DFT results

r²SCAN gives the RuMnYSi₂(001) surface (space group I4̄m2) (terminated by Y over Si) a work function φ of 2.93 eV.
rev-vdW-DF2 predicts that a (112̄0)-oriented film of Y₃C₂ (about 7 Å thick, with Sc for the outermost Y) has a work function φ of 2.84 eV.
r²SCAN predicts that the V₂Ta Laves phase(100) surface (space group Fd3̄m) (terminated by Ta over 2 V) has a work function φ of 4.02 eV.
WC predicts that a (001)-oriented film of CoTi₂ (about 10 Å thick ({100} on the underlying cubic axes)) has a work function φ of 4.24 eV.
r2SCAN+rVV10 predicts that the TaTl₃S₂(0001) surface (space group P6̄m2) has a work function φ of 2.93 eV.
r²SCAN predicts that the K₅Te(001) surface (space group Pmmn) has a work function φ of 1.90 eV.
r²SCAN predicts that the TiZrAs₂(112̄0) surface (space group P3̄m1) (9.2 Å film) has a work function φ of 4.08 eV.
PBEsol predicts that the (10-10) surface of Sc2GeSe (space group R-3m) (4.4 Å film) has a work function φ of 3.65 eV.
r²SCAN gives the GaSi₆₄(110) surface (space group P4̄3m) (terminated by a half layer of Si over GaSi₁₆) a work function φ of 4.97 eV.
r²SCAN predicts that the RuSi₂(001) surface (space group C2/m) has a work function φ of 4.93 eV.
HSE06 gives the Al₂CuPd₆(100) surface (space group Fmmm) (4.0 Å film) a work function φ of 5.06 eV.
HSE12s predicts that the (11-20) surface of ScPt4Al3 (space group R-3m) (8.6 Å film) has a work function φ of 4.74 eV.
r²SCAN gives the (100) surface of ZrNbO4 (space group I41md) (ending in O over ZrNbO2) a work function φ of 3.91 eV.
r²SCAN predicts that the Cu₃Pd₄Si(116) surface (space group I4/mmm) has a work function φ of 4.75 eV.
r²SCAN predicts that the GaCo₄Y(131) surface (space group Cmmm) has a work function φ of 4.08 eV.
PBEsol predicts that the Ni₃Y₂(110) surface (space group Cmce) (8.8 Å film) has a work function φ of 3.46 eV.